DFT results

r2SCAN+rVV10 run on ZnIn₂SnSb₄ (#123) finished: unit cell volume (Z = 1) = 213.4 Å³, volume per atom = 26.67 Å³
r2SCANh run on Rb₄As₂S₅ (#8) finished: unit cell volume (22 atoms) = 744.0 Å³
r²SCAN run on Si₂GeSn (#40) finished: unit cell volume = 387.1 Å³, number of formula units Z = 4, volume per atom = 24.19 Å³
r2SCAN+rVV10 run on Mg₂ScSbN₄ (#13) finished: unit cell volume = 172.5 Å³, number of formula units Z = 2, volume per atom = 10.78 Å³
LDA run on Ti3WN2 (Imma) finished: unit cell volume = 283.2 Å³, number of formula units Z = 4
r²SCAN run on trigonal BaSi₂ finished: unit cell volume = 76.49 Å³, number of formula units Z = 1
r²SCAN run on Ru6Ga5Sb (Immm) finished: unit cell volume = 335.5 Å³, number of formula units Z = 2, volume per atom = 13.98 Å³
r²SCAN run on Si3Ge2C (Imm2) finished: unit cell volume = 203.2 Å³, number of formula units Z = 2, volume per atom = 16.94 Å³
HISS run on LuIn3C3 (P63/mmc) finished: unit cell volume = 218.6 Å³, number of formula units Z = 2, volume per atom = 15.61 Å³
GFN1-xTB (tight binding) run on SnGe₂Si₅ (#25) finished: unit cell volume = 189.3 Å³, number of formula units Z = 1, volume per atom = 23.67 Å³
vdW-DF-cx run on CaAl2Ge2 (P-3m1) finished: unit cell volume (5 atoms) = 106.2 Å³
r²SCAN run on Nb₁₂InPbSi₄C₆ (#174) finished: unit cell volume (24 atoms) = 352.3 Å³